{"formula": "tetragonal Cd₂Zn₃Se₅", "sg": "I4̄m2", "xc": "DFT (PBEsol)", "unit cell volume (20 atoms) [Å³]": 490.6}
{"formula": "orthorhombic Rb₂LiNbSe₄", "sg": "Fddd", "xc": "r²SCAN+rVV10", "conventional cell volume (Z = 8) [Å³]": 2019}
{"formula": "orthorhombic TiFe₂B₄", "sg": "Immm", "xc": "r2SCAN meta-GGA", "unit cell volume [Å³]": 116.6, "number of formula units Z": 2}
{"formula": "tetragonal Sc₄BiSb₃Se₄", "sg": "I4mm", "xc": "PET-OMat-S (machine-learned potential)", "volume of the conventional unit cell (Z = 2) [Å³]": 593.4}
{"formula": "monoclinic GdCoBC", "sg": "Cc", "xc": "PET-OMat-S (machine-learned potential)", "unit cell volume [Å³]": 210.0, "number of atoms in the cell": 16}
{"formula": "cubic MgPtBe₄", "sg": "F4̄3m", "xc": "r2SCAN meta-GGA", "cell volume V (24 atoms) [Å³]": 243.8}
{"formula": "fluorite-type SnO₂", "sg": "Fm3̄m", "xc": "WC", "unit-cell volume (12 atoms) [Å³]": 130.8, "volume per atom [Å³]": 10.90}
{"formula": "triclinic Co₃OF₅", "sg": "P1̄", "xc": "r²SCAN+U", "conventional cell volume [Å³]": 203.0, "number of atoms in the cell": 18, "volume per atom [Å³]": 11.28}
{"formula": "tetragonal ZrNbCN", "sg": "P4mm", "xc": "DFT (PBE)", "unit cell volume (Z = 4) [Å³]": 188.5, "volume per atom [Å³]": 11.78}
{"formula": "Pd2Co3NiSn8", "sg": "P1", "xc": "r2SCAN meta-GGA", "unit cell volume (14 atoms) [Å³]": 259.9}
{"formula": "Nb2PdTe4", "sg": "C2/m", "xc": "r2SCAN meta-GGA", "unit cell volume [Å³]": 337.3, "number of formula units Z": 2, "volume per atom [Å³]": 24.09}
{"formula": "tetragonal BaRuAs", "sg": "P4/nmm", "xc": "r²SCAN+SOC", "unit cell volume (Z = 2) [Å³]": 175.1}
{"formula": "rhombohedral AlN", "sg": "R3̄m", "xc": "r2SCAN meta-GGA", "cell volume V (hexagonal axes) [Å³]": 138.7, "number of formula units Z": 6}
{"formula": "monoclinic Ba₅Mg", "sg": "C2/m", "xc": "HISS", "unit cell volume (Z = 2) [Å³]": 718.4}
{"formula": "RuIrSi4", "sg": "R-3m", "xc": "MACE-MPA-0 (machine-learned potential)", "remark": "doubtful: it relaxed to a cell whose proportions differ from the given one's by over 8%", "cell volume (hexagonal axes, 18 atoms) [Å³]": 279.3, "volume per atom [Å³]": 15.52}
{"formula": "monoclinic SrMg₃SnN₄", "sg": "Cm", "xc": "r2SCAN meta-GGA", "unit cell volume [Å³]": 254.2, "number of formula units Z": 2, "volume per atom [Å³]": 14.12}